Simulation summary

NaMgAs (P4/nmm) / PBE+D3(BJ) / unit cell volume (Z = 2): 133.9 Å³
rhombohedral Ta5Si (R-3m) / r²SCAN / unit cell volume (hexagonal axes): 318.1 Å³ / number of formula units Z: 3
tetragonal GaY2MgO (P4/mmm) / MACE-MPA-0 (machine-learned potential) / cell volume V: 95.85 Å³ / number of formula units Z: 1
tetragonal BiSc2O (P4/nmm) / r2SCAN+rVV10 / cell volume: 148.2 Å³ / number of formula units Z: 2 / volume per atom: 18.53 Å³
monoclinic InBaSe2 (P21/c) / r2SCAN+rVV10 / unit cell volume (16 atoms): 536.8 Å³ / volume per atom: 33.55 Å³
vacancy-ordered double perovskite cesium hexachlorotungstate(IV) / r²SCAN / volume of the conventional unit cell (36 atoms): 1088 Å³
cubic LiCu (Pm-3m) / SevenNet-0 (machine-learned potential) / volume of the conventional unit cell: 25.23 Å³ / number of atoms in the cell: 2 / volume per atom: 12.61 Å³
orthorhombic TiGeO4 (Cmmm) / rigid-ion Morse (force field) / unit cell volume (Z = 2): 119.1 Å³
monoclinic AlGaInSbP4 (Pm) / PET-OMat-S (machine-learned potential) / conventional cell volume (8 atoms): 193.1 Å³
rhombohedral Ag2CuTi3S8 (R-3m) / PET-MAD-S 1.6 (machine-learned potential) / unit cell volume (hexagonal axes): 813.6 Å³ / number of atoms in the cell: 42
filled β-cristobalite-type CsTaN2 (Fd-3m) / HSE06 / conventional cell volume: 701.4 Å³ / number of formula units Z: 8 / volume per atom: 21.92 Å³
hexagonal InRhU (P-62m) / PET-OMat-S (machine-learned potential) (remark: doubtful: it relaxed to a cell whose proportions differ from the given one's by over 8%) / conventional cell volume: 191.1 Å³ / number of atoms in the cell: 9